First-principles data

When SrPdCuGe2 (I-4m2, tetragonal) is calculated with DFT (r2SCAN), the superconducting gap is 0.33 meV, the gap spread is 30 %, the London penetration depth is 46 nm, the coherence length is 260 nm, the Sommerfeld coefficient with phonon enhancement is 9.3 mJ/(K² mol of formula units) and the states of both spins at Fermi level is 0.48 per eV per atom.
We ran PBEsol + spin-orbit coupling on Bi3Se4 (R-3m, rhombohedral) and found that its superconducting gap is 0.37 meV, its gap spread is 19 %, its London penetration depth is 85 nm, its coherence length is 170 nm, its Sommerfeld coefficient with phonon enhancement is 11 mJ/(K² mol of formula units) and its states of both spins at Fermi level is 0.38 per eV per atom.